Task: estimate the PBE result for LiBaAlSb₂ in P2/m.
Answer: density 4.53 g/cm3 and cohesive energy (E_coh) 3.14 eV/atom

Task: estimate the r²SCAN result for LaTl in P4/mmm (remark: the magnetic order is undecided).
Answer: magnetic moment per atom 0.00 Bohr magnetons per atom